Computed values

Cs$_{2}$K$_{3}$IrO$_{6}$ (space group C2/m, #12)
functional: DFT-r2SCAN
b-axis hole mass m$_{h}$,b: 12 m_0
hole mass m$_{h}$ at 11 degrees from [10$\bar{1}$]: 16 m_0
hole mass m$_{h}$ at 17 degrees from [101]: 18 m_0

K2WSe4 (space group Pnma)
functional: r2SCAN+rVV10
b-axis hole mass m$_{h}$,b: 0.51 m_0
effective mass of holes in the c direction: 2.4 m_0
a-axis hole effective mass: 2.7 m_0

Cs3Sc2As3 (space group P21/m)
functional: r2SCAN+rVV10
m* of holes at 3° from the c-axis: 0.64 m_0
b-axis hole mass m$_{h}$,b: 0.66 m_0
hole effective mass m$_{h}$* at 3° from the (100) normal: 1.6 m_0

NaVH3BP2O10 (space group C2/c)
functional: r2SCAN+U
hole mass 7° off the a-axis: 43 m_0

Ac$_{2}$ONF (space group P3m1, #156)
functional: DFT-r2SCAN
hole effective mass m$_{h}$* in the (001) plane: 2.6 m_0
effective mass of holes in the c direction: 3.3 m_0

Tl$_{2}$GeBr$_{4}$ (space group C2/m, #12)
functional: r2SCAN+rVV10
hole eff. mass (16° from ab-plane normal): 0.36 m_0
b-axis hole mass m$_{h}$,b: 0.51 m_0
hole mass 16° off the a-axis: 0.86 m_0

KMnPaO5 (space group C2/c)
functional: r2SCAN+U
m$_{h}$* along [101]: 1.7 m_0
b-axis hole mass m$_{h}$,b: 2.5 m_0
hole mass m$_{h}$ at 5 degrees from [10$\bar{1}$]: 3.7 m_0

KSr2LaSe4 (space group P2/m)
functional: r2SCAN+rVV10
m$_{h}$* along [10$\bar{1}$]: 1.9 m_0
effective mass of holes in the plane normal to that direction: 0.91 m_0

KEr(SO4)2 (space group P21/c)
functional: DFT-r2SCAN
hole mass 7° off the a-axis: 17 m_0
hole eff. mass (7° from ab-plane normal): 25 m_0
b-axis hole mass m$_{h}$,b: 25 m_0

C12H18MoS6 (space group P-1)
functional: r2SCAN+rVV10
hole mass m$_{h}$ at 11 degrees from [101]: 11 m_0
hole mass m$_{h}$ at 28 degrees from [10$\bar{1}$]: 15 m_0

NaCuZrS3 (space group Cmcm)
functional: DFT-r2SCAN
a-axis hole effective mass: 0.30 m_0
effective mass of holes in the c direction: 0.98 m_0

PrTbH2Cl4 (space group P-6m2)
functional: r2SCAN+rVV10
hole effective mass m$_{h}$* in the (001) plane: 3.6 m_0
effective mass of holes in the c direction: 8.3 m_0